Computed values

La₂GaSi₂ (space group Immm) by DFT-r2SCAN → total spin moment 0.00 μB per formula unit
actinium mononitride (space group R3m) by optB86b-vdW → total spin moment 0.00 μB per formula unit
BaLuMn₂O₅ (space group P4/nmm) by PBE+U → total spin moment 0.00 μB per formula unit
HfZrCrMn₃ (space group R3m) by DFT (LDA) (remark: another spin order may be lower) → total spin moment 1.42 μB per formula unit
CuCdHfSnO₆ (space group R3) by DFT-PBE (remark: doubtful: a missing or small moment may come from starting with too little spin, or none) → total spin moment 0.00 μB per formula unit
Cr₃VSe₂S₄ (space group Imm2) by DFT-r2SCAN → total spin moment 11.0 μB per formula unit
CsRbBa₂Hf₂Ta₂O₁₂ (space group Amm2) by DFT-r2SCAN → total spin moment 0.00 μB per formula unit
FeNi₅ (space group P4/mmm) by DFT-HSE06 (remark: another spin order may be lower) → total spin moment 6.69 μB per formula unit